## ordered Mg₀.₅Zn₀.₅O (Cmmm)
SevenNet-l3i5 (machine-learned potential) results
unit-cell volume (16 atoms): 206.1 Å³

## UAsTe (I4/mmm)
r2SCAN+rVV10 results
unit cell volume (Z = 4): 305.3 Å³

## MgSe₂Zn (Fdd2)
PBEsol results
remark: doubtful: it relaxed to a cell whose proportions differ from the given one's by over 8%
unit cell volume: 775.8 Å³
number of formula units Z: 8

## Sn3Ge2Si (P3m1)
r2SCAN+rVV10 results
cell volume V (Z = 1): 167.4 Å³

## BaTc₂₈Ti₃₀ (P4/mmm)
r²SCAN results
unit cell volume (59 atoms): 947.0 Å³
volume per atom: 16.05 Å³

## PaRb₂Se₄Sn (P2/m)
r2SCAN+rVV10 results
unit cell volume: 254.0 Å³
number of formula units Z: 1
volume per atom: 31.75 Å³

## In₂Pd₈Zr (C2/m)
r²SCAN results
conventional cell volume: 357.5 Å³
number of atoms in the cell: 22

## phenacite (Be₂O₄Si)
r2SCANh results
cell volume V (hexagonal axes): 1101 Å³
number of atoms in the cell: 126

## h-N₃W₂
r²SCAN results
unit cell volume: 115.3 Å³
number of atoms in the cell: 10

## BaOPdS₂ (Cmcm)
PBEsol results
cell volume V (Z = 4): 390.4 Å³
volume per atom: 19.52 Å³

## Ti4Zn3 (P6/mmm)
SevenNet-0 (machine-learned potential) results
unit-cell volume (Z = 1): 107.5 Å³

## Al₅N₂PSb₂ (Imm2)
r²SCAN results
volume of the unit cell (20 atoms): 363.0 Å³

## Rh₅Sc (Cmmm)
HSE06 results
unit cell volume: 171.7 Å³
number of formula units Z: 2

## HfMoSi₄ (F222)
MACE-MPA-0 (machine-learned potential) results
volume of the conventional unit cell: 357.1 Å³
number of atoms in the cell: 24
volume per atom: 14.88 Å³

## BiCo₄NaO₇ (Cmc2₁)
PBE+U results
cell volume (Z = 4): 711.9 Å³

## N₂PtS₂Sr₃ (P-4m2)
r²SCAN results
conventional cell volume: 336.3 Å³
number of atoms in the cell: 16

## KRbZnSe2 (Ima2)
r²SCAN results
volume of the conventional unit cell (Z = 4): 619.5 Å³
volume per atom: 30.98 Å³

## Ge₂Mo (P6₂22)
r2SCAN+SOC results
unit cell volume: 135.3 Å³
number of formula units Z: 3

## Al₂CaO₄ (P2₁/c)
PBEsol results
cell volume V (Z = 8): 696.1 Å³
volume per atom: 12.43 Å³

## GeNiTi half-Heusler
r²SCAN results
unit-cell volume: 177.4 Å³
number of formula units Z: 4
volume per atom: 14.78 Å³

## CuMg₂Zn (Cmcm)
r²SCAN results
unit-cell volume: 264.3 Å³
number of atoms in the cell: 16
volume per atom: 16.52 Å³

## manganosite (MnO)
r2SCAN+U results
unit-cell volume: 87.60 Å³
number of atoms in the cell: 8

## CoGeV (Pnma)
r²SCAN results
unit-cell volume: 155.8 Å³
number of formula units Z: 4
volume per atom: 12.98 Å³

## Bi₁₂IrO₂₄Y₃ (R-3)
r²SCAN results
volume of the conventional unit cell (hexagonal axes): 2018 Å³
number of formula units Z: 3

## GaNiO₄Rh (P4₁22)
r2SCAN+U results
conventional cell volume: 292.6 Å³
number of atoms in the cell: 28

## Al₇Be₂C (P-3m1)
r²SCAN results
unit cell volume (Z = 1): 135.5 Å³
volume per atom: 13.55 Å³

## Pd₂Zn (Pnma)
PBEsol results
cell volume V (12 atoms): 168.9 Å³

## GaIn₂Ir₂Pd (I4mm)
PBEsol results
conventional cell volume: 380.4 Å³
number of formula units Z: 4

## CoPt₃Si₄ (Pm)
PBEsol results
cell volume: 111.7 Å³
number of atoms in the cell: 8
volume per atom: 13.96 Å³

## ordered Hf₀.₁₂₅Zr₀.₁₂₅Ti₀.₇₅O₂ (Pmmm)
GFN1-xTB (tight binding) results
cell volume V (24 atoms): 233.7 Å³

## As₆Ga₅In (Cm)
MACE-MPA-0 (machine-learned potential) results
unit cell volume: 592.0 Å³
number of formula units Z: 2

## NPr (Fm-3m)
PBE results
volume of the conventional unit cell (8 atoms): 130.3 Å³